First-principles data

r2SCAN+U run on monoclinic Ba2PuO5 (space group C2/c) finished: net moment = 0.0 μB/atom
r2SCAN+rVV10 run on hexagonal BaAuAs (space group P63/mmc) finished: absorption of a small sphere in water (400 to 700 nm) = 13 μm²/μm³, absorption of a small sphere in water (700 to 1350 nm) = 2.9 μm²/μm³
r2SCAN + SOC run on monoclinic La2Co2Ge2N (space group C2/m) finished: spin magnetisation = 0.22 T
HSE run on hexagonal Y6GaAs2(10-10) surface (space group P-62m), 13.6 Å thin film finished: work function = 2.9 eV
r²SCAN run on Mn3RuRh12 (space group P4/mmm) finished: states at the Fermi level = 1.00 per eV per atom
r2SCAN+rVV10 run on Ba2GeSe2S2 (space group P21/m), at 600 K finished: lattice thermal conductivity within one 100 nm grain (a) = 0.52 W/(m K), lattice thermal conductivity within one 100 nm grain (b) = 0.65 W/(m K), lattice thermal conductivity within one 100 nm grain (c) = 0.61 W/(m K)
r2SCAN+rVV10 run on melt-quenched amorphous Zn0.71Ge0.15W0.14O1.43 (remark: a learned potential made the glass; this method failed its lab check; its conductivities tend to be low) finished: Allen-Feldman thermal conductivity at 300 K = 0.665 W/(m K), thermal diffusivity at 300 K = 0.262 mm²/s
r2SCAN+U run on monoclinic NaCrTi2O6 (space group C2/c) finished: net moment = 0.0 μB/atom